First-principles data

BiMn3(BO3)4 (C2) by HSE06 → calculated energy band gap 2.9 eV
tetragonal Co$_{2}$Ge$_{2}$Sr (I4/mmm, tetragonal), cell parameters taken from SrRu$_{2}$Ge$_{2}$ by BLYP → calculated energy band gap 0.0 eV
GeSn2 (P3m1) by HISS → calculated energy band gap 0.0 eV
tetragonal BeTe$_{4}$Zn$_{3}$ (P$\bar{4}$m2, tetragonal), -1.2% biaxial strain parallel to (100) by DD-RSH-CAM+SOC → calculated energy band gap 2.5 eV